At the r²SCAN+rVV10 level, the (001) face of As2 Cs1 Mo2 in I4/mmm (another cut) shows a surface energy γ of 0.97 J m-2.
According to r²SCAN+rVV10, the (110) face of Au3 Ga4 Zn3 in Im-3m has a surface energy γ of 1.15 J m-2.
According to LDA, the (110) face of zinc-blende HgTe (11.5 Å film) (remark: doubtful: it includes the strain energy of another functional's geometry) has a surface energy γ of 0.27 J m-2.
According to r²SCAN+rVV10, the (001) face of As1 Pd1 Y1 in P4/nmm has a surface energy γ of 1.02 J m-2.
According to vdW-DF-cx, the (100) surface of TaNi3 in Pmmn (6.3 Å film) (remark: doubtful: it includes the strain energy of another functional's geometry) has a surface energy γ of 2.95 J m-2.
According to SevenNet-0 (machine-learned potential), the (100) face of ordered Sc0.6Al0.4N in C2/m (13.2 Å film) has a surface energy γ of 2.34 J m-2.
At the GGA-PBE level, the (100) face of ordered W0.5Mo0.5 in Cmmm (11.1 Å film) shows a surface energy γ of 3.60 J m-2.
At the r²SCAN+rVV10 level, the (0001) surface of layered LiRhO2 in R-3m shows a surface energy γ of 1.12 J m-2.
According to PW91, the (010) face of Ge1 O4 Ti1 in Cmmm (9.6 Å film) (remark: doubtful: it includes the strain energy of another functional's geometry) has a surface energy γ of 1.02 J m-2.
According to GGA-PBE, the (010) face of Ta1 W1 in Cmmm (6.9 Å film) has a surface energy γ of 2.83 J m-2.
At the r²SCAN+rVV10 level, the (100) face of C6 Sr2 Th1 in C2/c (another cut) shows a surface energy γ of 0.86 J m-2.
At the rigid-ion Morse (force field) level, the (10-10) surface of MgNi2O3 in P-3m1 (7.7 Å film) shows a surface energy γ of 2.91 J m-2.